Computed values

Task: estimate the r²SCAN+U result for NaAgPuBr5 (C2/c).
Answer: volume 34 Å³/atom

Q: What does GAM give for triclinic TaNbAs₂P₂ (No. 1)?
A: The volume is 16 Å³/atom.

Task: estimate the r2SCAN result for orthorhombic NiPd₆Cu₅ (No. 65).
Answer: volume 13 Å³/atom

Task: estimate the r2SCAN result for hexagonal Ga₈C (No. 194).
Answer: volume 17 Å³/atom

Q: What does PBEsol give for orthorhombic SrIrIn₂ (No. 63)?
A: The volume is 24 Å³/atom.

Task: estimate the r2SCAN result for monoclinic RbHgAlSe₃ (No. 14).
Answer: volume 33 Å³/atom

Task: estimate the r²SCAN+rVV10 result for triclinic C₁₀H₁₁AuIN₃ (No. 2).
Answer: volume 11 Å³/atom

Task: estimate the r2SCAN result for Al2PSb (R3m) (+1.2% biaxial strain in the (0001) plane).
Answer: volume 25 Å³/atom

Q: What does r2SCAN give for trigonal TiMoSi₃C₅ (No. 156)?
A: The volume is 11 Å³/atom.

Task: estimate the r²SCAN+rVV10 result for cubic CsSrCl₃ (No. 221).
Answer: volume 36 Å³/atom

Q: What does r²SCAN+rVV10 give for a random alloy of HfₓZr₁₋ₓSe₃ (x = 0.75) (No. 11)?
A: The volume is 24 Å³/atom.

Q: What does r2SCAN give for monoclinic NiInGa₄ (No. 11)?
A: The volume is 17 Å³/atom.

Q: What does r2SCAN give for tetragonal SrAuZn₃ (No. 107)?
A: The volume is 21 Å³/atom.

Task: estimate the HSE06 result for LaPr(BO3)2 (P21/m).
Answer: volume 13 Å³/atom

Task: estimate the r2SCAN result for trigonal In₄Ga₂P₃As₃ (No. 156) (under 4 GPa).
Answer: volume 24 Å³/atom

Q: What does r2SCAN give for cubic WFeRuZn (No. 216)?
A: The volume is 14 Å³/atom.